- double perovskite Cs2NaScBr6 in Fm-3m: r2SCAN+D3(BJ)-ATM unit-cell volume 1340 Å³, number of atoms in the cell 40, volume per atom 33.51 Å³